Ni2CuAl in I4/mmm, -1% biaxial strain in the (001) plane by r2SCAN => V/N 11 Å^3/atom
Sr₂HgSbAs in Cmc2₁ by r2SCAN+SOC => Eg (r2SCAN+SOC) 0.16 eV
Tl₂Ba₂Mg₁₁Sb₂F₃₄ in P-1 by r2SCAN => computed direct band gap 5.02 eV
FeBr2 in Pnma by r2SCAN+U+rVV10 => energy advantage of parallel spin alignment over the best alternative arrangement -21 meV per magnetic atom
Ag₂HgCdF₈ in F222 by r2SCAN => opposite-spin valence band edge below the VBM 0.22 eV, absolute difference between majority- and minority-spin CBM energies 1.21 eV
CuGa2AsSe2 in I-4m2 by HSE06 => computed VBM–CBM gap 0.9 eV
Mg₃Cu₂ in R-3 by r2SCAN => copper electric field gradient (Vzz) -3.45 ×10²¹ V/m², asymmetry parameter of the electric field gradient at Cu 0.07, magnitude of CQ(Cu) 18.4 MHz, Cu NQR frequency ν_NQR (highest line) 9.19 MHz
TlZnInS₃ in P2₁/m by HSE06 => computed VBM–CBM gap 2.2 eV